Mn$_{2}$Na$_{10}$O$_{9}$ [P$\bar{1}$] was studied in r2SCAN+U, where its volume of the conventional unit cell equals 298.2 Å³, its number of formula units Z equals 1 and its volume per atom equals 14.20 Å³.

Mg$_{2}$Sn$_{2}$S$_{3}$Te [P4mm] was studied in PET-OMat-S (machine-learned potential), where its cell volume equals 211.1 Å³ and its number of formula units Z equals 1.

Cu$_{19}$Pd$_{7}$Fe$_{2}$ [P4mm] was studied in PBE, where its volume of the unit cell equals 361.5 Å³ and its number of atoms in the cell equals 28.

AlTa$_{2}$ [I4/mmm] was studied in OFR2, where its cell volume (Z = 2) equals 102.5 Å³.

Ag$_{8}$Ge [I4/mmm] was studied in optB88-vdW, where its cell volume V equals 327.4 Å³ and its number of atoms in the cell equals 18.

Within r2SCAN, Ba2Sr2Hf3Nb4O15 [P21/c] is found to have a volume of the unit cell (52 atoms) of 710.8 Å³.

Within r2SCAN, Ni$_{7}$Hf$_{4}$Ge$_{6}$ [Im$\bar{3}$m] is found to have a unit cell volume of 483.8 Å³, a number of atoms in the cell of 34 and a volume per atom of 14.23 Å³.

Within LDA, HfSiO$_{4}$ [I4$_{1}$/amd] is found to have a cell volume of 251.5 Å³ and a number of formula units Z of 4.

Within r2SCAN+rVV10, FeC2N2SeS [Cm] (remark: not the ground state) is found to have a unit cell volume (Z = 2) of 241.8 Å³.

VCrNaO$_{4}$ [Pnma] was studied in PBE+U, where its unit cell volume (28 atoms) equals 294.8 Å³ and its volume per atom equals 10.53 Å³.

Within r2SCAN, Ga$_{8}$Si [Imma] is found to have a cell volume (Z = 4) of 690.8 Å³.

Ti$_{2}$O$_{2}$F [C2/c] was studied in r2SCAN, where its cell volume V equals 222.4 Å³ and its number of atoms in the cell equals 20.

Within r2SCAN, GaInSSe [Pmn2$_{1}$] (remark: doubtful: it relaxed to a cell whose proportions differ from the given one's by over 8%) is found to have a volume of the conventional unit cell of 199.6 Å³ and a number of atoms in the cell of 8.

ZnIn2S4 [R-3m] was studied in PBE, where its conventional cell volume (hexagonal axes, 21 atoms) equals 484.7 Å³ and its volume per atom equals 23.08 Å³.

Within r2SCAN, MnCo$_{2}$Se$_{4}$ [C2/m] is found to have a cell volume V (14 atoms) of 254.0 Å³ and a volume per atom of 18.14 Å³.

Within r2SCAN, AlHf$_{2}$N MAX phase is found to have a conventional cell volume of 125.0 Å³ and a number of formula units Z of 2.